{"compound": "baddeleyite-type HfO₂", "system": "oxygen–hafnium divacancy", "method": "HSE06 hybrid DFT", "remark": "v_Hf–v_O(-4) may not be converged; shallow levels aren't counted", "lowest stable charge state [e]": -4}
{"compound": "β-Si₃N₄", "system": "pair made of a substitutional Mg impurity at the Si site and a substitutional Mg impurity at the Si site", "method": "HSE06 hybrid DFT", "remark": "Mg_Si–Mg_Si(-4) may not be converged; shallow levels aren't counted", "lowest stable charge state [e]": -4}
{"compound": "low quartz (SiO₂)", "system": "pair made of a substitutional C impurity at the Si site and a substitutional As impurity at the Si site", "method": "HSE06 hybrid DFT", "remark": "the host may rearrange around As_Si–C_Si(-1); shallow levels aren't counted", "lowest stable charge state [e]": -1}
{"compound": "α-quartz GeO₂", "system": "pair made of a substitutional Si impurity at the Ge site and a substitutional P impurity at the Ge site", "method": "HSE06 hybrid DFT", "remark": "P_Ge–Si_Ge(-1) has rearranged away from the named sites; the host may rearrange around P_Ge–Si_Ge(-1); shallow levels aren't counted", "lowest stable charge state [e]": -1}
{"compound": "CdTe", "system": "pair made of a substitutional P impurity at the Te site and a substitutional Cl impurity at the Te site", "method": "HSE06 hybrid DFT", "remark": "shallow levels aren't counted", "lowest stable charge state [e]": 0}
{"compound": "AlN", "system": "pair made of a substitutional Zn impurity at the Al site and a substitutional C impurity at the N site", "method": "HSE06 hybrid DFT", "remark": "shallow levels aren't counted", "lowest stable charge state [e]": -2}